Computed values

Ca2AgNi2V2O8(AsO4) in P21/c
functional: r2SCAN+U
shear modulus: 42 GPa
Young's modulus: 111 GPa